Hf4AgIn3 (I4/mmm) was studied in r2SCAN meta-GGA, where its cell volume (Z = 2) equals 332.8 Å³. TlMnSe2 (P-3m1) was studied in r2SCAN meta-GGA, where its cell volume (4 atoms) equals 96.48 Å³. Within r2SCAN meta-GGA, rutile-type YbBr2 is found to have a cell volume of 201.5 Å³ and a number of formula units Z of 2. Sc2O2Se (P-3m1) was studied in LC-ωPBE, where its cell volume equals 70.93 Å³ and its number of formula units Z equals 1.